Simulation summary

## InTl3Ca2 (No. 164)
r2SCAN meta-GGA results
bandwidth of hyperbolic dispersion: 0.00 eV
C* (CIE L*C*h): 5
lightness L*: 85
a* (+ red, − green): 1
colour coordinate b*: 4
minimum plasma energy over polarizations: 5.91 eV